CH6MnN10 (P21/c)
functional: r²SCAN
average manganese spin moment with its induced spin polarisation included: 4.9 Bohr magnetons

cubic copper nitride, Dy-on-Cu substitution, atomic chemical potentials pinned by the products of host decomposition
functional: r²SCAN with HSE06 band edges
remark: further charges may be stable
E$_{form}$ at the VBM (q = +2): 1.11 eV
E$_{form}$ at the VBM (q = +1): 1.91 eV
E$_{form}$ at the VBM (q = 0): 2.76 eV

Mg4Ga2N (I41/amd), (110) surface, 4.5 Å film
functional: PET-OMAD-S (machine-learned potential)
specific surface energy: 1.08 J/m^2

Ta5Au (Cmmm)
functional: r²SCAN
volume per atom: 17.8 Å^3/atom